First-principles data

At the DFT-r2SCAN level, FeCo intermetallic (Cmmm, #65) shows a total spin moment per formula unit of 4.7 μB. At the DFT-HSE06 level, Na3Ni2Al3Si14 (sodium nickel aluminum silicide) (R-3m, #166) shows a total magnetic moment of 0.00 μB per formula unit. According to r2SCAN+rVV10, Mg3S2Se (P-3m1, #164) has a magnetic moment per formula unit of 0.00 μB. At the DFT-r2SCAN level, FeCo3 intermetallic (Pm-3m, #221) shows a magnetic moment per formula unit of 8.2 μB. At the DFT-r2SCAN level, Rb2Mg3PaF12 (rubidium magnesium protactinium fluoride) (R-3m, #166) shows a total magnetic moment of 1.00 μB per formula unit. According to DFT-r2SCAN, PdHfF6 (palladium hafnium fluoride) (R-3, #148) has a magnetic moment per formula unit of 0.00 μB. At the DFT-r2SCAN level, Ta3W12ReN24 (tantalum tungsten rhenium nitride) (P-31m, #162) shows a net magnetic moment of 0.00 μB per formula unit. According to DFT-PBEsol, Zn2NiO3 (zinc nickel oxide) (P-3m1, #164) (remark: other calculations of this phase find no net moment) has a magnetic moment per formula unit of 2.00 μB. At the r2SCAN+rVV10 level, O14Sr6 (C2/m, #12) shows a magnetic moment of 0.00 μB/formula unit. According to DFT-PBEsol, perovskite CoF3K (Pm-3m, #221) (remark: not the ground state) has a net moment of 3.0 μB per formula unit. According to r2SCAN+U+rVV10, F3H9N3V (P21/c, #14) has a magnetic moment of 2.00 μB/formula unit. According to DFT-r2SCAN, TiV2Pt6 (Immm) has a net magnetic moment of 0.00 μB per formula unit. According to DFT-HSE06, LiAl(CO3)2 (R-3) has a magnetic moment of 0.00 μB/formula unit. According to r2SCAN+rVV10, Lu5In3 intermetallic (P63/mcm, #193) has a magnetic moment of 0.00 μB/formula unit. According to MS1, Mn2Ni3Ag intermetallic (P4/mmm, #123) (remark: another spin order may be lower) has a total spin moment of 9.86 μB per formula unit. At the DFT-r2SCAN level, CaMg2Cu2 intermetallic (C2/m, #12) shows a total spin moment per formula unit of 0.00 μB.